[r2SCAN+rVV10] NaZn2(SO3)2(OH)·H2O (P-1, No. 2): m_e* = 3.30 m₀
[r2SCAN with HSE06 band edges] AuGa2 on BeTe(110) (remark: this method failed a lab check: a barrier's change between two contacts on one III–V crystal; this method failed a lab check: a barrier's change between two nitrides or other such compounds on Si or Ge): n-type Schottky barrier = 1.42 eV, p-type Schottky barrier = 0.988 eV
[r²SCAN] Y3NiAu (C2/m, No. 12): total spin mag. moment incl. SO coupling = 0.25 μB per formula unit
[r2SCAN with HSE06 band edges] BaZn(BO3)F (P-6, No. 174), O-site Cl, Δμ at the growth limit of lowest defect ΔH_f: energy of formation for net charge 0 with the electron chemical potential at the VBM = 4.57 eV, energy of formation for net charge -1 with the electron chemical potential at the VBM = 9.43 eV
[r²SCAN] Rb2Zr3OF12 (R-3m, No. 166): ⟨V_Bader⟩(Rb) = 25.5 Å³, ⟨V_Bader⟩(Zr) = 9.4 Å³, ⟨V_Bader⟩(O) = 12.9 Å³, ⟨V_Bader⟩(F) = 13.7 Å³
[GGA-PBEsol] Ir3Ge (Pm-3m): elastic tensor component C44 = 162.4 GPa, ν_H = 0.318, longitudinal sound velocity v_l (polycrystalline) = 5.021 km s⁻¹, S-wave velocity of the polycrystalline material = 2.594 km s⁻¹, θ_D from elastic constants = 357.1 K
[r2SCAN+rVV10] C14H11FN2OS (P-1, No. 2): cell volume per atom = 10.5 A^3/atom
[r²SCAN] ScZrAg4 (P4/mmm): heat of formation = -0.18 eV atom⁻¹